Computed values

In5Sb4Bi in R3m by DFT (PBE) => cell volume V (hexagonal axes) 1118 Å³, number of atoms in the cell 30
CsNdS2 in P6_3/mmc by r²SCAN+rVV10 => unit-cell volume 246.6 Å³, number of atoms in the cell 8, volume per atom 30.82 Å³
BaCaCu2Si2 in P-3m1 by r2SCAN meta-GGA => unit cell volume 134.8 Å³, number of formula units Z 1
CsKPdICl3 in Pm by SevenNet-l3i5 (machine-learned potential) => volume of the unit cell 264.4 Å³, number of formula units Z 1, volume per atom 37.78 Å³
Hf4Co2Cu in R-3m by r2SCAN meta-GGA => conventional cell volume (hexagonal axes, Z = 3) 362.0 Å³
La4GaTe3 in P2/c by r²SCAN+rVV10 => volume of the conventional unit cell 534.7 Å³, number of atoms in the cell 16
Ag3Mg2AsO6 in C2/m by r²SCANh => cell volume V 286.8 Å³, number of atoms in the cell 24, volume per atom 11.95 Å³
Li2UO3 in C2/m by DFT (PBEsol) => unit cell volume 272.8 Å³, number of formula units Z 4, volume per atom 11.37 Å³
Mg2SeS in P4/mmm by r²SCAN+D3(BJ)-ATM => cell volume V 75.13 Å³, number of formula units Z 1, volume per atom 18.78 Å³
fluorite-type AuIn2 by LAK => conventional cell volume 306.5 Å³, number of atoms in the cell 12, volume per atom 25.54 Å³
MgHg2 in C2/m by MACE-MPA-0 (machine-learned potential) (remark: doubtful: it relaxed to a cell whose proportions differ from the given one's by over 8%) => conventional cell volume 272.0 Å³, number of atoms in the cell 12
Ti2PtRe in P4/mmm by DFT (PBEsol) => unit cell volume 59.53 Å³, number of atoms in the cell 4, volume per atom 14.88 Å³